DFT results

- MoTe2(0001) (P6_3/mmc) covered by TeO3(0001) (R-3c): r2SCAN+rVV10 separation work 1.24 J/m2, minimum interfacial distance 1.90 angstrom, interface dipole potential step ΔV 3.31 eV
- C2/m NbSb2(20-1) on Pmmn CuTe(001): r2SCAN+rVV10 separation work 0.326 J/m2, minimum interfacial distance 3.34 angstrom, ΔΦ (NbSb2 relative to CuTe) 0.233 eV
- BaAg5(10-10) (P6/mmm) covered by PtSi(011) (Pnma): r2SCAN+rVV10 separation work 2.20 J/m2, minimum interfacial distance 2.39 angstrom, ΔΦ (PtSi relative to BaAg5) 2.19 eV
- Fd-3m LaPt2(110) on Fd-3m MgAl2O4(110): r2SCAN+rVV10 (remark: this method failed a lab check: work of separation) separation work 2.01 J/m2
- Fm-3m SrS(100) on Fm-3m SrO(100): r2SCAN+rVV10 separation work 0.418 J/m2, minimum interfacial distance 2.55 angstrom, interface dipole potential step ΔV 0.261 eV
- Ta2Si(112) covered by Au(001): r2SCAN+rVV10 ideal work of separation (W_sep) 3.40 J/m2, adhesion energy Wad (capped at twice the metal's surface energy) 2.79 J/m2, contact angle 0 deg, interfacial distance 1.58 angstrom
- RbLuO2(10-11) (R-3m) covered by Ca3VN3(001) (Cmcm): r2SCAN+rVV10 separation work 0.807 J/m2, minimum interfacial distance 2.32 angstrom, interface dipole potential step ΔV 3.70 eV
- Fm-3m CaF2(110) on Pnma SrTa2O6(100): r2SCAN+rVV10 separation work 1.10 J/m2, minimum interfacial distance 2.29 angstrom, interface dipole potential step ΔV -0.308 eV
- YFeO3(001) (Pnma) covered by Mo2B(101) (I4/mcm): r2SCAN+rVV10 (remark: this method failed a lab check: work of separation) separation work 2.73 J/m2
- ZnO(10-10) (P6_3mc) covered by ZnSiO3(110) (C2/c): r2SCAN+rVV10 separation work 1.22 J/m2, minimum interfacial distance 1.91 angstrom, interface dipole potential step ΔV 0.559 eV
- CdCN2(11-20) (R-3m) covered by Na2Se(111) (Fm-3m): r2SCAN+rVV10 separation work 0.493 J/m2, minimum interfacial distance 2.36 angstrom, interface dipole potential step ΔV -0.878 eV
- ZrS3(001) (P2_1/m) covered by NaCl(100) (Fm-3m): r2SCAN+rVV10 separation work 0.209 J/m2, minimum interfacial distance 3.35 angstrom, interface dipole potential step ΔV 0.00114 eV
- Al-terminated LiAlO2(101) covered by Cu3Au(111): r2SCAN+rVV10 (remark: this method failed a lab check: a work of adhesion's change between two substrates) ideal work of separation (W_sep) 1.25 J/m2, adhesion energy Wad (capped at twice the metal's surface energy) 1.25 J/m2, contact angle 104 deg
- La2TiO5(100) (Pnma) covered by SrMoO4(001) (I4_1/a): r2SCAN+rVV10 separation work 1.19 J/m2, minimum interfacial distance 1.97 angstrom, interface dipole potential step ΔV 0.524 eV
- CuAl2(110) (I4/mcm) covered by TiSi2(010) (Fddd): r2SCAN+rVV10 separation work 2.69 J/m2, minimum interfacial distance 2.20 angstrom, ΔΦ (TiSi2 relative to CuAl2) 0.141 eV
- GdScO3(001) (Pnma) covered by MoSi2(001) (I4/mmm): r2SCAN+rVV10 (remark: this method failed a lab check: work of separation) separation work 2.30 J/m2
- Nb2O5(100) (C2/c) covered by AlSb(110) (F-43m): r2SCAN+rVV10 separation work 0.65 J/m2, minimum interfacial distance 1.81 angstrom, interface dipole potential step ΔV -0.38 eV
- Ti6Ge5(110) (Ibam) covered by LiPd(0001) (P-6m2): r2SCAN+rVV10 separation work 3.21 J/m2, minimum interfacial distance 2.38 angstrom, ΔΦ (LiPd relative to Ti6Ge5) 0.44 eV
- NiAl(110) on HfO2(101) (tetragonal zirconia structure): r2SCAN+rVV10 (remark: this method failed a lab check: a work of adhesion's change between two substrates) ideal work of separation (W_sep) 1.01 J/m2, adhesion energy Wad (capped at twice the metal's surface energy) 1.01 J/m2, contact angle 120 deg
- PbSe(100) (Fm-3m) covered by PtS(101) (P4_2/mmc): r2SCAN+rVV10 separation work 0.75 J/m2, minimum interfacial distance 2.52 angstrom, interface dipole potential step ΔV 0.93 eV
- SrO(100) (Fm-3m) covered by Ir4Si5(001) (P2_1/m): r2SCAN+rVV10 (remark: this method failed a lab check: work of separation) separation work 1.75 J/m2
- CeO2(111) (Fm-3m) covered by InGaO3(0001) (P6_3/mmc): r2SCAN+rVV10 separation work 1.27 J/m2, minimum interfacial distance 1.87 angstrom, interface dipole potential step ΔV 0.36 eV
- TlSe(110) (I4/mcm) covered by Pb3O4(110) (Pbam): r2SCAN+rVV10 separation work 0.37 J/m2, minimum interfacial distance 2.74 angstrom, interface dipole potential step ΔV -0.11 eV
- Ca2Sn(100) (Pnma) covered by AlN(10-10) (P6_3mc): r2SCAN+rVV10 separation work 1.54 J/m2, minimum interfacial distance 2.41 angstrom, interface dipole potential step ΔV 0.700 eV
- RuO2(101) (P4_2/mnm) covered by TaS2(0001) (P6_3/mmc): r2SCAN+rVV10 separation work 0.423 J/m2, minimum interfacial distance 2.63 angstrom, ΔΦ (TaS2 relative to RuO2) 0.787 eV
- LaMg3(111) (Fm-3m) covered by Hf2S(0001) (P6_3/mmc): r2SCAN+rVV10 separation work 2.47 J/m2, minimum interfacial distance 2.55 angstrom, ΔΦ (Hf2S relative to LaMg3) 2.60 eV
- BaSnF6(10-10) (R-3) covered by HfN(100) (Fm-3m): r2SCAN+rVV10 (remark: this method failed a lab check: work of separation) separation work 1.86 J/m2
- Pm-3m TiRu(111) on R-3m Bi2Te3(0001): r2SCAN+rVV10 (remark: this method failed a lab check: work of separation) separation work 2.50 J/m2
- NaNO3(10-11) (R-3c) covered by PrNbO4(010) (C2/c): r2SCAN+rVV10 separation work 0.755 J/m2, minimum interfacial distance 2.19 angstrom, interface dipole potential step ΔV 0.536 eV
- Pm-3m LaPd3(110) on Pbcn V2C(110): r2SCAN+rVV10 separation work 4.39 J/m2, minimum interfacial distance 2.46 angstrom, ΔΦ (LaPd3 relative to V2C) 0.41 eV
- ZrGe(001) (Pnma) covered by MoSi2(110) (I4/mmm): r2SCAN+rVV10 separation work 2.75 J/m2, minimum interfacial distance 2.55 angstrom, ΔΦ (MoSi2 relative to ZrGe) 0.34 eV
- baddeleyite-type ZrO2(001) covered by K(110): r2SCAN+rVV10 (remark: this method failed a lab check: a work of adhesion's change between two substrates) ideal work of separation (W_sep) 0.61 J/m2, adhesion energy Wad (capped at twice the metal's surface energy) 0.26 J/m2, contact angle 0 deg